Simulation summary

* intermetallic HfCu₄Al₈ in No. 139: r²SCAN 450 nm reflectance 60 %, 550 nm reflectance 64 %, 633 nm reflectance 65 %, 650 nm reflectance 65 %
* In4AsPSb2 in Cm: GGA-PBEsol arithmetic mean of the Voigt and Reuss shear moduli 23.87 GPa, modulus of elasticity (Hill average) 61.86 GPa, maximum zone-centre vibrational frequency of the computational cell 299.2 cm^-1, mixing enthalpy with respect to Cm In₂AsSb and Cm In₂PSb 1.478 meV atom⁻¹, isotropic Poisson ratio (VRH) 0.295, HV (empirical estimate) 3.605 GPa